Computed values

At the DFT (r2SCAN) level, a (110)-oriented cubic MnMg6S8 surface [Fm-3m, #225] (terminated by a half-occupied layer of S, with a half-occupied layer of Mg, a half-occupied layer of S and Mg2MnS4 beneath, from the bulk band edges) shows a surface ionisation energy of 5.86 eV. According to r2SCAN+rVV10, a (010)-oriented monoclinic TcSbO2F8 surface [P21/c, #14] (terminated by O (out of SbOF2), with F, Tc, a half-occupied layer of O2F2, 2 F, 2 F, SbF2 (out of SbOF2) and SbOF2 beneath, from the bulk band edges) has a surface ionisation energy of 9.16 eV. At the hybrid DFT (HSE06) level, the (110) surface of NiGa2O4 [Imma] (ending in half a plane of Ga over NiGaO4, from the bulk band edges) shows a surface ionisation energy of 6.66 eV. At the DFT (r2SCAN) level, a (100)-oriented tetragonal RhCs4O4 surface [I4/m, #87] (12.9 Å film) (remark: not the ground state) shows a surface ionisation energy of 1.95 eV. According to hybrid DFT (HSE06), the (11-23) surface of Ca2Hf7O16 [R-3] (ending in 5 O over 3 O, from the bulk band edges) has a surface ionisation energy of 7.52 eV. According to DFT (r2SCAN), a (010)-oriented orthorhombic AlNaF4 surface [Cmcm, #63] (Na-terminated, with 2 F beneath, from the bulk band edges) has a surface ionisation energy of 8.39 eV. According to r2SCAN+rVV10, a (10-10)-oriented hexagonal Mg3Se2S surface [P63/mmc, #194] has a surface ionisation energy of 5.97 eV. At the DFT (r2SCAN) level, a (010)-oriented orthorhombic InAgS2 surface [Pna21, #33] shows a surface ionisation energy of 6.03 eV. At the DFT (r2SCAN) level, the (001) surface of La4Al2O9 [P21/c] (ending in 2 O over La, La, O, half a plane of O and Al, from the bulk band edges) shows a surface ionisation energy of 5.46 eV. At the r2SCAN+rVV10 level, a (01-1)-oriented triclinic Cs4Re6C4N4S9 surface [P-1, #2] (N-terminated, with N and Cs beneath, from the bulk band edges) shows a surface ionisation energy of 4.37 eV. According to DFT (r2SCAN), a (101)-oriented tetragonal In2CuAgS4 surface [I-4, #82] (Ag-terminated, with S beneath, from the bulk band edges) has a surface ionisation energy of 5.34 eV. According to hybrid DFT (HSE06), a (10-1)-oriented monoclinic TiSe3 surface [P21/m, #11] (Se-terminated, with 2 Se beneath, from the bulk band edges) has a surface ionisation energy of 4.99 eV. At the hybrid DFT (HSE06) level, a (010)-oriented beta-Gd2B4O9 surface (O-terminated, with Gd beneath, from the bulk band edges) shows a surface ionisation energy of 7.02 eV. According to r2SCAN+rVV10, a (211)-oriented orthorhombic CdBaPo2 surface [Pnma, #62] has a surface ionisation energy of 4.68 eV. According to DFT (r2SCAN), a (010)-oriented monoclinic ZnB2O4 surface [C2/c, #15] (Zn-terminated, with 2 O beneath, from the bulk band edges) has a surface ionisation energy of 7.15 eV. According to hybrid DFT (HSE06), the (100) surface of YScGeO5 [C2/c] (ending in O over O and YScGeO, from the bulk band edges) has a surface ionisation energy of 7.79 eV.